Simulation summary

Q: What does DFT (PBEsol) give for VWTc₂ (Fm-3m)?
A: The formation enthalpy is -0.17 eV/atom.

Task: estimate the r2SCAN meta-GGA result for Mg₃Rh₂PtZn₃ (P-62m).
Answer: Drude plasma frequency 4.94 eV, root-mean-square Fermi velocity 6.80 ×10⁵ m/s, ρ0λ product 14.2 ×10⁻¹⁶ Ω m², smallest intraband plasma frequency 4.76 eV, maximum plasma energy ħω_p 5.27 eV and ρλ product along the best axis 11.3 ×10⁻¹⁶ Ω m²

Q: What does HSE06 hybrid DFT give for Sr3In2F12 (P4/mbm)?
A: The ε∞ is 2.30, the refractive index is 1.52, the birefringence δ is 0.001, the sub-gap reflectivity R is 0.042 and the electronic polarisability is 16.4 Å³ per formula unit.

Q: What does PET-OMat-S (machine-learned potential) give for Zr4InSiN2 (P-6m2)?
A: The G_Hill is 69.15 GPa, the polycrystalline Young's modulus (Hill) is 177.4 GPa, the second-order elastic constant C11 is 210.8 GPa, the second-order elastic constant C12 is 95.82 GPa, the second-order elastic constant C13 is 95.65 GPa and the second-order elastic constant C33 is 230.9 GPa.

Task: estimate the r²SCAN+U result for BiFeO(AsO₄) (P-1).
Answer: Curie-Weiss temperature θCW -13 K

Task: estimate the r2SCAN meta-GGA result for Y3Pd7Ge2 (I4/mmm).
Answer: Drude plasma frequency 3.47 eV, root-mean-square Fermi velocity 4.01 ×10⁵ m/s, ρ0λ product 18.4 ×10⁻¹⁶ Ω m², smallest intraband plasma frequency 2.98 eV, maximum plasma energy ħω_p 3.69 eV and ρλ product along the best axis 15.4 ×10⁻¹⁶ Ω m²

Task: estimate the r2SCAN meta-GGA result for Al7P5Sb2 (R3m).
Answer: mass density 3.046 g/cm3, average nearest-neighbor distance ⟨dNN⟩ 2.408 Å, lattice parameter a 4.008 Å, cell length c 69.05 Å and average nearest-neighbor distance at the 4-coordinate Al site 2.462 Å

Task: estimate the r2SCAN meta-GGA result for MgTi₃ (P6₃/mmc).
Answer: mass density 3.74 g/cm3, energy relative to competing phases 152 meV/atom, cohesive energy per atom 3.79 eV/atom and density of states at the Fermi level 0.31 per eV per atom

Task: estimate the r²SCAN+rVV10 result for SrMg₂Sb₂ (P-3m1).
Answer: shear modulus μ 29.7 GPa, Young's modulus of elasticity 72.3 GPa, Poisson's ratio σ 0.22, mass density 4.20 g/cm3, K 42.5 GPa and universal anisotropy index A^U 0.18
Measurements on it find a density of 4.2 g/cm³ (Al2CaSi2 type, X-ray density).

Task: estimate the B1WC result for Li₂HgSnS₂Se₂ (Fmm2).
Answer: volume per atom 23.8 Å3/atom

Task: estimate the r²SCAN+D3(BJ) result for Au₂Bi₂ZrO₄Se₂ (I4/mmm).
Answer: formation enthalpy -1.42 eV/atom

Q: What does r²SCAN+U+rVV10 give for K₂Mo₂O₅(C₂O₄)₂·2H₂O (P2₁/c) (remark: without LO-TO splitting)?
A: The maximum zone-center phonon frequency (no LO-TO splitting) is 3435 cm⁻¹.